DFT results

According to PBEsol, monoclinic ordered CdAs1.5P0.5 in C2, #5 has a conventional cell volume (12 atoms) of 286.5 Å³ and a volume per atom of 23.88 Å³.
At the r²SCAN level, tetragonal Ag4CeMg4Ni in P4/m, #83 shows a cell volume V (10 atoms) of 188.3 Å³ and a volume per atom of 18.83 Å³.
According to MACE-MPA-0 (machine-learned potential), monoclinic HfS6Se2Sn3 in Cm, #8 has a volume of the unit cell of 599.1 Å³, a number of atoms in the cell of 24 and a volume per atom of 24.96 Å³.
At the PET-OMat-S (machine-learned potential) level, cubic thorium dodecaboride in Fm-3m, #225 shows a unit cell volume of 438.1 Å³ and a number of atoms in the cell of 52.
According to BEEF-vdW, rhombohedral CsHgN3O6 in R3, #146 has a conventional cell volume (hexagonal axes, 33 atoms) of 573.9 Å³.
At the PBEsol level, tetragonal Bi2Ca2CsK in P4mm, #99 shows a unit cell volume of 251.9 Å³ and a number of formula units Z of 1.
According to r²SCAN, cubic cobalt metal in Fm-3m, #225 has a cell volume V (4 atoms) of 43.70 Å³ and a volume per atom of 10.92 Å³.
According to r²SCAN, monoclinic Si2Sn2Y3 in C2/m, #12 has a unit cell volume (Z = 2) of 335.2 Å³.
At the rev-vdW-DF2 level, rhombohedral HfSe6TiZr in R3, #146 shows a volume of the conventional unit cell (hexagonal axes) of 657.2 Å³ and a number of atoms in the cell of 27.
According to PBEsol, monoclinic Ni3Sn4 in C2/m, #12 has a conventional cell volume of 244.6 Å³ and a number of atoms in the cell of 14.
According to PBEsol, orthorhombic B2Ni in Pmmn, #59 has a volume of the unit cell (Z = 2) of 46.73 Å³.
According to HISS+SOC, trigonal AsCuSe in P-3m1, #164 has a unit cell volume (Z = 2) of 128.6 Å³ and a volume per atom of 21.43 Å³.
At the PET-MAD-S 1.6+D3(BJ) (machine-learned potential) level, tetragonal Ag2CdGeTe4 in I-42m, #121 shows a cell volume V of 507.3 Å³ and a number of formula units Z of 2.
At the r²SCAN level, rhombohedral Ga4La3 in R-3, #148 shows a volume of the conventional unit cell (hexagonal axes) of 1080 Å³, a number of formula units Z of 6 and a volume per atom of 25.71 Å³.
At the r²SCAN+U level, monoclinic Cs7F15Fe4 in P2_1/c, #14 shows a unit cell volume (52 atoms) of 1028 Å³ and a volume per atom of 19.77 Å³.
At the PET-MAD-S 1.6 (machine-learned potential) level, tetragonal Ag4InLa2Mg in P4/mmm, #123 shows a unit-cell volume (Z = 1) of 187.7 Å³.